Calculated properties

crystalline W3Al on amorphous Al2O3 with 7 O/nm² between them | r2SCAN meta-GGA (remark: a learned potential made the glass) | vacuum work function of the separated metal slab: 4.822 eV | work per unit area to separate the interface without relaxation: 1.808 J m-2
CaLa$_4$Si$_3$O$_{13}$ (P6$_3$), T/K = 600 | r2SCAN meta-GGA | lattice thermal conductivity: 1.3 W m-1 K-1 | phonon thermal conductivity of the isotopically pure crystal: 1.3 W m-1 K-1 | κ$_L$ at 100 nm grain size: 1.2 W m-1 K-1 | phonon thermal diffusivity D$_{ph}$: 0.49 mm²/s | isochoric volumetric heat capacity: 2.73 MJ/(m³ K) | heat-capacity-weighted anharmonic linewidth (% of frequency): 5.9